SevenNet-0 (machine-learned potential) gives Sn2CaKO6 (Cmmm) a volume of the unit cell (20 atoms) of 273.5 Å³. r²SCAN predicts that FeWMg2 (P4/nmm) has a cell volume (Z = 20) of 1458 Å³ and a volume per atom of 18.23 Å³. rev-vdW-DF2 predicts that SbTe2 (P-3m1) has a unit cell volume (3 atoms) of 95.61 Å³. r²SCAN gives WTa2Y2Ge4 (P21/c) a conventional cell volume of 328.0 Å³ and a number of atoms in the cell of 18. MACE-MPA-0+D3(BJ) (machine-learned potential) predicts that GeSSe (P3m1) has a unit-cell volume of 62.96 Å³, a number of atoms in the cell of 3 and a volume per atom of 20.99 Å³. r²SCAN gives Ti2Ge (P-62m) a cell volume (Z = 3) of 146.2 Å³. r²SCAN gives GaNi6Mg (P4/mmm) a volume of the unit cell of 91.47 Å³, a number of formula units Z of 1 and a volume per atom of 11.43 Å³. PET-OMat-S+D3(BJ) (machine-learned potential) predicts that MoSSe (P63mc) has a volume of the unit cell of 111.0 Å³, a number of atoms in the cell of 6 and a volume per atom of 18.50 Å³. LDA predicts that Cd2SSe (P4/mmm) has a volume of the conventional unit cell (4 atoms) of 82.87 Å³. r²SCAN gives MnFeCo2Ir2Ga2 (P-4m2) a cell volume (Z = 1) of 102.6 Å³. HSE06 gives K2RbCs3As2 (P3m1) a unit-cell volume (8 atoms) of 352.9 Å³. PBEsol gives Sn2PbBaO6 (P4/mmm) a unit cell volume (Z = 1) of 138.4 Å³.